First-principles data

When fluorite-type NbH₂ is calculated with r2SCAN, the mean Bader basin volume (Nb) is 13.5 Å³ and the mean Bader basin volume (H) is 5.0 Å³. We ran r2SCAN on Zn2MnWN4 in I-42m and found that its nearest neighbours (W–N) is 1.87 Å, its nearest neighbours (Zn–N) is 2.03 Å and its nearest neighbours (Mn–N) is 2.08 Å. We ran vdW-DF2 on Ti₅MoCN₅ in P3m1 and found that its volume is 10.3 Å³ per atom. When n-type conduction in β2-Na₂ThF₆ is calculated with HSE06 with spin–orbit coupling, the Seebeck coefficient at 300 K (doping 1e+18 per cm³) is -529 μV/K, the Seebeck coefficient at 300 K (doping 1e+19 per cm³) is -333 μV/K, the Seebeck coefficient at 300 K (doping 1e+20 per cm³) is -156 μV/K and the Seebeck coefficient at 300 K (doping 1e+21 per cm³) is -48 μV/K.